[HSE06 + spin-orbit coupling] LiRbS (#129), hole-type charge carriers: S (600 K, doping 1e+18 cm⁻³) = 741 μV K⁻¹, S (600 K, doping 1e+19 cm⁻³) = 544 μV K⁻¹, S (600 K, doping 1e+20 cm⁻³) = 350 μV K⁻¹, S (600 K, doping 1e+21 cm⁻³) = 181 μV K⁻¹
[r²SCAN + spin-orbit coupling] BaBi2F12 (P-1), holes (remark: The holes are so heavy that they may hop rather than move in bands, which the calculation assumes): S (600 K, doping 1e+18 cm⁻³) = 909 μV K⁻¹, S (600 K, doping 1e+19 cm⁻³) = 711 μV K⁻¹, S (600 K, doping 1e+20 cm⁻³) = 512 μV K⁻¹, S (600 K, doping 1e+21 cm⁻³) = 314 μV K⁻¹